Formula & Symmetry & Method & Result \\
\hline
monoclinic Co1 Ni3 Si2 & P2_1/m & DFT-PBEsol & conventional cell volume 126.5 Å³; number of formula units Z 2 \\
cubic rubidium hexabromostannate & - & DFT-r2SCAN & conventional cell volume 1246 Å³; number of formula units Z 4; volume per atom 34.61 Å³ \\
YZrO2 & P4/mmm & DFT (LDA) & conventional cell volume 48.39 Å³; number of atoms in the cell 4 \\
orthorhombic Ag3 Co3 Sn2 & Pmm2 & DFT-PBEsol & conventional cell volume (Z = 1) 123.0 Å³; volume per atom 15.37 Å³ \\
tetragonal Cu4 Sn2 Sr1 & I4/mcm & DFT-r2SCAN & conventional cell volume 518.0 Å³; number of atoms in the cell 28 \\
rhombohedral Ca1 O2 Sr1 & R-3m & r²SCAN+rVV10 & conventional cell volume (hexagonal axes) 183.4 Å³; number of atoms in the cell 12 \\
triclinic Cl2 N3 S2 V1 & P-1 & r²SCAN+rVV10 & conventional cell volume (Z = 2) 289.6 Å³ \\
orthorhombic La2 S1 Se2 & Cmcm & SevenNet-l3i5+D3(BJ) (machine-learned potential) & conventional cell volume (Z = 4) 558.9 Å³ \\